Computed values

Within PBEsol, CaCd3Se2Te2 (P3m1) (remark: doubtful) is found to have a mean electronic relative permittivity of 7.282 and a long-wavelength refractive index (mean over directions) of 2.699.
Within PBEsol, tetragonal I₄MgRb₂ (I4/mmm, no. 139) is found to have a mean electronic relative permittivity of 3.448, a long-wavelength refractive index (mean over directions) of 1.857 and a birefringence (extraordinary less ordinary index) of -0.035.
Within r²SCAN, triclinic As₇P₅Ru₃ (P1, no. 1) (uniaxial strain ∥ [010]: +2%) (remark: doubtful) is found to have a mean electronic relative permittivity of 17.73 and a long-wavelength refractive index (mean over directions) of 4.211.
CuBSSe (I212121) was studied in r²SCAN, where its mean electronic relative permittivity equals 8.353 and its long-wavelength refractive index (mean over directions) equals 2.890.
Within PBEsol, monoclinic As₃Ba₄PZn₂ (Cm, no. 8) (remark: doubtful) is found to have a mean electronic relative permittivity of 10.89 and a long-wavelength refractive index (mean over directions) of 3.300.
monoclinic BaCaO₅Sr₃ (Cm, no. 8) was studied in r²SCAN, where its mean electronic relative permittivity equals 3.621 and its long-wavelength refractive index (mean over directions) equals 1.903.
NaAsS2 (C2/c) was studied in AM05 (remark: doubtful), where its mean electronic relative permittivity equals 7.480 and its long-wavelength refractive index (mean over directions) equals 2.735.
monoclinic AsAu₂Cs₃KP (Pm, no. 6) (-1% (001) biaxial strain) was studied in r²SCAN (remark: doubtful), where its mean electronic relative permittivity equals 6.302 and its long-wavelength refractive index (mean over directions) equals 2.510.
Within PBEsol, tetragonal Ag₅F₈La (I-4m2, no. 119) (remark: doubtful) is found to have a mean electronic relative permittivity of 3.906 and a long-wavelength refractive index (mean over directions) of 1.976.
orthorhombic KTe (Pbam, no. 55) (cell parameters taken from RbTe) was studied in r²SCAN (remark: doubtful), where its mean electronic relative permittivity equals 5.322 and its long-wavelength refractive index (mean over directions) equals 2.307.
Within BLYP, orthorhombic O₃Sr (Aea2, no. 41) is found to have a mean electronic relative permittivity of 2.985 and a long-wavelength refractive index (mean over directions) of 1.728.
monoclinic HgMgSSe₃Zn₂ (Pm, no. 6) was studied in PBEsol (remark: doubtful), where its mean electronic relative permittivity equals 7.769 and its long-wavelength refractive index (mean over directions) equals 2.787.
Experimentally, O3SiZn (amorphous) has a refractive index of 1.65 (at 589 nm). orthorhombic O₃SiZn (Ibam, no. 72) was studied in PBEsol, where its mean electronic relative permittivity equals 2.724 and its long-wavelength refractive index (mean over directions) equals 1.650.
BeHgMg2S4 (R3m) was studied in PBEsol (remark: doubtful), where its mean electronic relative permittivity equals 5.490 and its long-wavelength refractive index (mean over directions) equals 2.343.
Within HLE16, monoclinic Ag₂S₃SeSiZn (Cm, no. 8) is found to have a mean electronic relative permittivity of 4.685 and a long-wavelength refractive index (mean over directions) of 2.165.
Within PBEsol, In2VAsO8 (Amm2) is found to have a mean electronic relative permittivity of 3.971, a mean lattice thermal conductivity at 300 K of 8.729 W/(m K), a mean lattice thermal conductivity at 300 K with a single isotope of each element of 8.737 W/(m K) and a long-wavelength refractive index (mean over directions) of 1.993.
wolframite-type O₄ScTa was studied in AK13, where its mean electronic relative permittivity equals 4.633 and its long-wavelength refractive index (mean over directions) equals 2.152.
rhombohedral Br₆CdLi₂Sn (R3, no. 146) was studied in LDA, where its mean electronic relative permittivity equals 4.748 and its long-wavelength refractive index (mean over directions) equals 2.179.
hexagonal BaNiO₃ (P6₃mc, no. 186) (uniaxial strain ∥ [11-20]: -3%) was studied in PBEsol (remark: doubtful), where its mean electronic relative permittivity equals 6.448 and its long-wavelength refractive index (mean over directions) equals 2.539.
Within r²SCAN, KBrF (I4/mmm) is found to have a mean electronic relative permittivity of 2.684, a long-wavelength refractive index (mean over directions) of 1.638 and a birefringence (extraordinary less ordinary index) of 0.409.